We ran r2SCAN+rVV10 with HSE06 band edges on orthorhombic LaGaO3(100) deposited on cubic AlAs(110) and found that its valence band offset Ev(film) − Ev(substrate) is -3.86 eV and its conduction band offset Ec(film) − Ec(substrate) is -0.334 eV. When Sr6Nb2O11 in P1 is calculated with r2SCAN, the energy above the convex hull is 0.0 meV atom⁻¹, the crystal binding energy relative to isolated atoms is 6.03 eV/atom and the ρ is 5.03 g/cc. We ran r2SCAN+rVV10 on SnTa3Te6 in P63/mcm and found that its Im ε_inter at ħω = 3 eV is 11 and its Im ε_inter at ħω = 5 eV is 9.6. When BaEr4Si5O17 in P21/m is calculated with r2SCAN, the shear modulus of elasticity is 58.0 GPa, the elastic modulus is 151 GPa, the ν is 0.30, the ρ is 5.72 g/cc, the bulk modulus under hydrostatic loading is 124 GPa and the A^U is 0.68.